Calculated properties

HfTi₂Fe₉ (R3̄m, #166)
functional: DFT (r2SCAN)
maximum ρλ over the transport axes: 25.2 ×10⁻¹⁶ Ω m²
spin polarization of the current: 16 %

La₃Ni₂P₂N₃ (I4/mmm, #139)
functional: DFT (r2SCAN)
maximum ρλ over the transport axes: 117 ×10⁻¹⁶ Ω m²

SrZnIn (C2/m, #12)
functional: DFT (r2SCAN)
maximum ρλ over the transport axes: 29.5 ×10⁻¹⁶ Ω m²

Ni3Bi2 (P-3m1)
functional: r2SCAN+rVV10
maximum ρλ over the transport axes: 15.1 ×10⁻¹⁶ Ω m²

Nb₃VMn₂ (P4/mmm, #123)
functional: DFT (r2SCAN)
maximum ρλ over the transport axes: 14.2 ×10⁻¹⁶ Ω m²

Ta₄Nb₂Ge₃C₃ (C2/c, #15)
functional: DFT (r2SCAN)
maximum ρλ over the transport axes: 16.3 ×10⁻¹⁶ Ω m²

Zn₂Sn (Cmcm, #63)
functional: DFT (r2SCAN)
maximum ρλ over the transport axes: 10.9 ×10⁻¹⁶ Ω m²

FeRh4AgGa2 (P4/mmm)
functional: DFT (r2SCAN)
maximum ρλ over the transport axes: 18.2 ×10⁻¹⁶ Ω m²
spin polarization of the current: 47 %

Sr₂ReO₃N (Cmcm, #63)
functional: DFT (r2SCAN)
maximum ρλ over the transport axes: 224 ×10⁻¹⁶ Ω m²
spin polarization of the current: -21 %

ScZn4 (I4/mmm)
functional: DFT (r2SCAN)
maximum ρλ over the transport axes: 11.6 ×10⁻¹⁶ Ω m²

Zr₂InC MAX phase (P6₃/mmc, #194)
functional: DFT (r2SCAN)
maximum ρλ over the transport axes: 76.1 ×10⁻¹⁶ Ω m²

Sr₂Ir₃AuSb₄ (P4̄m2, #115)
functional: DFT (r2SCAN)
maximum ρλ over the transport axes: 50.8 ×10⁻¹⁶ Ω m²